{"compound": "Sn3S2Se", "space_group": "Fmmm", "method": "MACE-MPA-0 (machine-learned potential)", "unit-cell volume (24 atoms) [Å³]": 625.1}
{"compound": "KLaSe2", "space_group": "P6_3/mmc", "method": "r2SCAN+D3(BJ)-ATM", "unit cell volume [Å³]": 256.3, "number of atoms in the cell": 8, "volume per atom [Å³]": 32.04}
{"compound": "CsK2Cu3C6", "space_group": "C2/m", "method": "MACE-MPA-0 (machine-learned potential)", "unit cell volume (Z = 2) [Å³]": 584.6}
{"compound": "Pt2Co3Rh", "space_group": "Pmm2", "method": "PBEsol", "volume of the unit cell [Å³]": 76.32, "number of atoms in the cell": 6}
{"compound": "LiAlF4", "space_group": "P2_1/c", "method": "r2SCAN", "cell volume (12 atoms) [Å³]": 116.0}
{"compound": "Nd2HoIn3Te6", "space_group": "C2/m", "method": "r2SCAN+rVV10", "unit cell volume (Z = 2) [Å³]": 820.8}
{"compound": "Li3Zn4NbS8", "space_group": "P-4", "method": "r2SCAN", "unit cell volume [Å³]": 328.0, "number of formula units Z": 1, "volume per atom [Å³]": 20.50}
{"compound": "Ti3MoRu4", "space_group": "P4/mmm", "method": "PET-OMat-S (machine-learned potential)", "cell volume (Z = 1) [Å³]": 117.3}
{"compound": "NiCu2", "space_group": "I4/mmm", "method": "rev-vdW-DF2", "unit cell volume (6 atoms) [Å³]": 68.63, "volume per atom [Å³]": 11.44}
{"compound": "CrNi14As", "space_group": "P4/mmm", "method": "r2SCAN", "cell volume [Å³]": 173.6, "number of atoms in the cell": 16, "volume per atom [Å³]": 10.85}
{"compound": "pyrite-type ZnO2", "method": "WC", "conventional cell volume [Å³]": 115.8, "number of formula units Z": 4}
{"compound": "Ba2OsCoO6", "space_group": "Fm-3m", "method": "r2SCAN", "remark": "not the ground state; doubtful: the cell isn't fully relaxed", "conventional cell volume [Å³]": 519.7, "number of atoms in the cell": 40, "volume per atom [Å³]": 12.99}
{"compound": "ordered SrSmGa0.75Al0.25O4", "space_group": "C2", "method": "r2SCAN", "volume of the unit cell [Å³]": 717.9, "number of atoms in the cell": 56}
{"compound": "As2Te2Se", "space_group": "R-3m", "method": "rev-vdW-DF2", "cell volume (hexagonal axes, Z = 3) [Å³]": 401.2, "volume per atom [Å³]": 26.75}
{"compound": "YFe5Al7", "space_group": "Imm2", "method": "PBE", "unit cell volume (26 atoms) [Å³]": 375.2}
{"compound": "Hf2VF10", "space_group": "Pmmm", "method": "r2SCAN+U", "unit cell volume [Å³]": 213.3, "number of atoms in the cell": 13}